Computed values

Ba2Zn2In in C2/m / r²SCAN / unscreened intraband plasma energy 2.31 eV / lowest principal unscreened plasma frequency 2.16 eV / lowest plasmon excitation energy 9.48 eV / solar absorptance of an opaque sample 44 % / T_vis of a 10 nm film 28 % / hyperbolic bandwidth 0.00 eV
Gd1 Pd1 Tl1 in P-62m / r²SCAN / unscreened intraband plasma energy 3.56 eV / lowest principal unscreened plasma frequency 3.00 eV / lowest plasmon excitation energy 11.29 eV / plasmonic figure of merit −ε′/ε″ at 633 nm 0.02 / solar absorptance of an opaque sample 45 % / T_vis of a 10 nm film 28 %
Ag2 Hf1 In2 Pd2 Zr1 in P-4m2 / r²SCAN / unscreened intraband plasma energy 3.99 eV / lowest plasmon excitation energy 12.67 eV / solar absorptance of an opaque sample 50 % / T_vis of a 10 nm film 37 % / hyperbolic bandwidth 0.00 eV / interband ε2 averaged over 800–2500 nm 25
Ba1 Pd1 Si2 Sn1 in I4mm / r²SCAN / unscreened intraband plasma energy 5.11 eV / lowest principal unscreened plasma frequency 3.85 eV / lowest plasmon excitation energy 12.83 eV / solar absorptance of an opaque sample 42 % / T_vis of a 10 nm film 24 % / hyperbolic bandwidth 0.00 eV
NbPt7 in C2/m / r²SCAN / unscreened intraband plasma energy 3.80 eV / lowest principal unscreened plasma frequency 3.38 eV / plasmonic figure of merit −ε′/ε″ at 633 nm 0.30 / solar absorptance of an opaque sample 30 % / T_vis of a 10 nm film 12 % / hyperbolic bandwidth 0.00 eV
Al4 La1 Zr1 in F-43m / r²SCAN / unscreened intraband plasma energy 2.69 eV / lowest plasmon excitation energy 14.36 eV / solar absorptance of an opaque sample 40 % / T_vis of a 10 nm film 15 % / interband ε2 averaged over 800–2500 nm 39
Ba3 In1 Ir3 in Cmcm / r²SCAN / unscreened intraband plasma energy 2.31 eV / lowest principal unscreened plasma frequency 1.61 eV / lowest plasmon excitation energy 10.74 eV / solar absorptance of an opaque sample 51 % / T_vis of a 10 nm film 31 % / hyperbolic bandwidth 0.00 eV
Sc5Ru4Ga in P4/mmm / r²SCAN / unscreened intraband plasma energy 5.86 eV / lowest principal unscreened plasma frequency 4.64 eV / lowest plasmon excitation energy 11.88 eV / solar absorptance of an opaque sample 43 % / T_vis of a 10 nm film 30 % / hyperbolic bandwidth 0.00 eV